First-principles data

CsCl-type rubidium bromide was studied in DFT (LDA), where its volume of the unit cell equals 62.67 Å³, its number of atoms in the cell equals 2 and its volume per atom equals 31.34 Å³.
Within MACE-MPA-0 (machine-learned potential), Al2NiPtCo4 in Cmmm is found to have a volume of the unit cell of 195.2 Å³ and a number of atoms in the cell of 16.
bismuth monochloride in C2/m was studied in r2SCAN+rVV10, where its conventional cell volume (16 atoms) equals 498.9 Å³ and its volume per atom equals 31.18 Å³.
Within DFT-PBEsol, Ba2CuAsBi in Cmc2_1 is found to have a cell volume (Z = 4) of 644.8 Å³.
Within PET-OMAD-S (machine-learned potential), Ni2HfSi2 in I4/mmm is found to have a unit-cell volume (Z = 2) of 132.6 Å³ and a volume per atom of 13.26 Å³.
SbAl4PAs4 in R3m was studied in GFN1-xTB (tight binding), where its unit cell volume (hexagonal axes) equals 684.5 Å³ and its number of formula units Z equals 3.
Within DFT (r2SCAN), NbMgSb in P4/nmm is found to have a cell volume (6 atoms) of 128.8 Å³.
SnO2 in P42/nmc was studied in SevenNet-0 (machine-learned potential), where its conventional cell volume equals 72.02 Å³ and its number of formula units Z equals 2.
Ga4V2Mg in I4/mmm was studied in DFT-PBE, where its unit cell volume (Z = 2) equals 221.6 Å³.
Within DFT (r2SCAN), YMn7O12 in Im-3 is found to have a volume of the conventional unit cell (40 atoms) of 405.6 Å³.
Within DFT (r2SCAN), AuAgSc3 in Cmcm is found to have a volume of the conventional unit cell of 413.4 Å³ and a number of formula units Z of 4.
Within PBE+D3, cubic perovskite barium iridate is found to have a unit-cell volume of 65.60 Å³, a number of formula units Z of 1 and a volume per atom of 13.12 Å³.